Calculated properties

Co4Be3As [Cmmm]
functional: r2SCAN
volume of the unit cell: 148.8 Å³
number of atoms in the cell: 16

Tl3ScU2Se6 [C2/m]
functional: r2SCAN+rVV10
volume of the unit cell: 686.2 Å³
number of atoms in the cell: 24

FeNiHfTiO6 [R3]
functional: CHGNet 0.3.0 (machine-learned potential)
volume of the unit cell (hexagonal axes): 338.5 Å³
number of atoms in the cell: 30

Y6Sb5S [C2/m]
functional: PBEsol
volume of the unit cell: 651.3 Å³
number of atoms in the cell: 24

Ba2La2NbAs5 [Pmc21]
functional: r2SCAN
volume of the unit cell (80 atoms): 2474 Å³

Na7Co2O6 [C2/c]
functional: vdW-DF-cx
volume of the unit cell (Z = 4): 864.0 Å³

rutile IrO2
functional: LAK
volume of the unit cell (6 atoms): 66.28 Å³
volume per atom: 11.05 Å³

CsKPdBr4 [I-4m2]
functional: r2SCAN
volume of the unit cell (Z = 2): 550.0 Å³

LaAlO3 [I4/mcm]
functional: RPBE
volume of the unit cell: 227.6 Å³
number of atoms in the cell: 20

Co2Ni3Si10 [Immm]
functional: GFN1-xTB (tight binding)
volume of the unit cell (30 atoms): 429.8 Å³

ZrI3 [Pmmn]
functional: PBE
volume of the unit cell: 776.3 Å³
number of formula units Z: 4

Lu2NbVO8 [I-4m2]
functional: MACE-MPA-0 (machine-learned potential)
volume of the unit cell: 330.7 Å³
number of formula units Z: 2
volume per atom: 13.78 Å³

CdHgTe2 [P-4m2]
functional: Stillinger-Weber (force field)
volume of the unit cell: 135.4 Å³
number of formula units Z: 1

Ba3CaZn4Ge4 [C2/m]
functional: PBEsol
volume of the unit cell: 608.0 Å³
number of formula units Z: 2

Sn2SbAs3 [Immm]
functional: LDA
volume of the unit cell (12 atoms): 276.4 Å³
volume per atom: 23.03 Å³

chalcopyrite ZnGeAs2
functional: HSE06
volume of the unit cell: 364.4 Å³
number of formula units Z: 4

LiCa2CuO4 [P4/mmm]
functional: SevenNet-l3i5 (machine-learned potential)
volume of the unit cell (8 atoms): 93.63 Å³

Li4Sr3Ge2N6 [C2/m]
functional: r2SCAN
volume of the unit cell: 387.0 Å³
number of atoms in the cell: 30

Lu2Zr3Al3 [Amm2]
functional: SevenNet-0 (machine-learned potential)
remark: doubtful: it relaxed to a cell whose proportions differ from the given one's by over 8%
volume of the unit cell (16 atoms): 346.7 Å³

Ta2NbB4 [Immm]
functional: PBE
volume of the unit cell (14 atoms): 146.4 Å³
volume per atom: 10.46 Å³

TaCo5Al4 [P4/mmm]
functional: r2SCAN
volume of the unit cell: 117.5 Å³
number of formula units Z: 1
volume per atom: 11.75 Å³

BaCaTi2O6 [Pm]
functional: rigid-ion Morse (force field)
remark: doubtful
volume of the unit cell: 121.1 Å³
number of atoms in the cell: 10

WC-type VN [P-6m2]
functional: PBEsol
volume of the unit cell: 16.71 Å³
number of formula units Z: 1

Zn2Cd3HgO6 [P1]
functional: HSE06
volume of the unit cell (Z = 1): 178.4 Å³
volume per atom: 14.87 Å³

PbS [P2_1/m]
functional: PBE
volume of the unit cell: 1055 Å³
number of formula units Z: 10

MgCd2HgTe4 [P-42m]
functional: SCAN+rVV10
volume of the unit cell: 271.7 Å³
number of atoms in the cell: 8

Pb2CO3Br2 [P4/mbm]
functional: PBEsol
volume of the unit cell: 620.4 Å³
number of atoms in the cell: 32

KAgTe [P6_3/mmc]
functional: r2SCAN+rVV10
volume of the unit cell (6 atoms): 184.1 Å³

CrFe3 [Pm-3n]
functional: r2SCAN
remark: doubtful
volume of the unit cell (Z = 2): 97.24 Å³

NbNiMo4 [Cmmm]
functional: SevenNet-0 (machine-learned potential)
volume of the unit cell: 187.1 Å³
number of atoms in the cell: 12
volume per atom: 15.59 Å³

BaCu2Si2N [I4/mmm]
functional: PBEsol
volume of the unit cell: 193.8 Å³
number of formula units Z: 2
volume per atom: 16.15 Å³

SrMgSn [Pnma]
functional: PBEsol
volume of the unit cell: 344.3 Å³
number of formula units Z: 4